DFT results

r2SCAN+rVV10 run on monoclinic SrNb₂O₆(010)/tetragonal CuGaSe₂(110) finished: work of separation = 0.496 J/m², shortest distance across = 1.92 Å, interface dipole = -0.915 eV
r2SCAN+rVV10 run on tetragonal CaO₂(001)/trigonal ZrSe₂(0001) finished: work of separation = 0.35 J/m², shortest distance across = 3.13 Å, interface dipole = -0.08 eV
r2SCAN+rVV10 run on face-centered cubic Ag(100)/cubic KHgF₃(100) (remark: this method failed a lab check: work of separation) finished: work of separation = 1.58 J/m²
r2SCAN+rVV10 run on MoC(101̄1) (tungsten carbide type)/CuAu(101) interface finished: work of separation = 2.95 J/m², work of adhesion (at most twice the metal's surface energy) = 2.81 J/m², contact angle = 0 degrees, spacing = 2.20 Å
r2SCAN+rVV10 run on Fm-3m LuS(100) on P6/mmm Li3N(10-10) (remark: this method failed a lab check: work of separation) finished: work of separation = 1.26 J/m²
r2SCAN+rVV10 run on tetragonal Ba₂ZnN₂(001)/hexagonal SrAs(101̄0) finished: work of separation = 0.78 J/m², shortest distance across = 2.51 Å, interface dipole = -0.70 eV
r2SCAN+rVV10 run on hexagonal Mo₂GaC(0001)/cubic BAs(110) (remark: this method failed a lab check: work of separation) finished: work of separation = 3.45 J/m²
r2SCAN+rVV10 run on fcc Pt(111)/orthorhombic SrSn(010) finished: work of separation = 2.47 J/m², shortest distance across = 2.69 Å, contact potential = 3.65 eV
r2SCAN+rVV10 run on CaWO₄(001) (scheelite type)/CuAu(101) interface (remark: this method failed a lab check: a work of adhesion's change between two substrates) finished: work of separation = 0.490 J/m², work of adhesion (at most twice the metal's surface energy) = 0.491 J/m², contact angle = 131 degrees
r2SCAN+rVV10 run on cubic ScSb(100)/B2 HoMg(100), fit 3 finished: work of separation = 1.75 J/m², shortest distance across = 2.99 Å, contact potential = 1.29 eV
r2SCAN+rVV10 run on pyrochlore Ca₂Nb₂O₇(110)/ferroelectric orthorhombic ZrO₂(110) finished: work of separation = 1.68 J/m², shortest distance across = 1.87 Å, interface dipole = 0.03 eV
r2SCAN+rVV10 run on cubic PbS(110)/cubic BaZrO₃(110), fit 2 finished: work of separation = 1.11 J/m², shortest distance across = 2.24 Å, interface dipole = -0.184 eV
r2SCAN+rVV10 run on Pm-3m HoRh(110) on P63/mmc Zr(10-11) finished: work of separation = 3.06 J/m², shortest distance across = 2.55 Å, contact potential = -0.07 eV
r2SCAN+rVV10 run on hexagonal GaN(112̄0)/rhombohedral CdCN₂(112̄0), fit 3 finished: work of separation = 0.974 J/m², shortest distance across = 1.96 Å, interface dipole = 0.773 eV
r2SCAN+rVV10 run on Pt(001) on BaWO4(001) (scheelite structure) (remark: this method failed a lab check: a work of adhesion's change between two substrates) finished: work of separation = 0.85 J/m², work of adhesion (at most twice the metal's surface energy) = 0.85 J/m², contact angle = 131 degrees
r2SCAN+rVV10 run on fcc Ac(100)/cubic BaO(100) (remark: this method failed a lab check: work of separation) finished: work of separation = 1.08 J/m²
r2SCAN+rVV10 run on body-centered tetragonal In(110)/monoclinic ScNbO₄(111̄) (remark: this method failed a lab check: work of separation) finished: work of separation = 0.53 J/m²
r2SCAN+rVV10 run on tetragonal Sn(110)/wurtz-kesterite Ag₂ZnSiS₄(010) (remark: this method failed a lab check: work of separation) finished: work of separation = 0.54 J/m²
r2SCAN+rVV10 run on trigonal Ge₂Sb₂Te₅(0001)/hexagonal CdSe(101̄0) finished: work of separation = 0.35 J/m², shortest distance across = 3.16 Å, interface dipole = -0.69 eV
r2SCAN+rVV10 run on cubic LuRh₂(110)/tetragonal CdZnTe₂(100) [zincblende (110)] (remark: this method failed a lab check: work of separation) finished: work of separation = 1.89 J/m²
r2SCAN+rVV10 run on monoclinic Nb₂Se(100)/cubic Laves phase YPt₂(110) finished: work of separation = 2.28 J/m², shortest distance across = 2.47 Å, contact potential = -0.38 eV
r2SCAN+rVV10 run on I4/mcm Pt3Ge(112) on P4/mmm TaRu(101) finished: work of separation = 4.58 J/m², shortest distance across = 2.59 Å, contact potential = 0.49 eV
r2SCAN+rVV10 run on Pmmn Cu3Sn(001) on I-42d CuAlSe2(101) (remark: this method failed a lab check: work of separation) finished: work of separation = 0.839 J/m²
r2SCAN+rVV10 run on Fm-3m Au(111) on F-43m BeTe(111)A, fit 4 (remark: this method failed a lab check: work of separation) finished: work of separation = 1.36 J/m²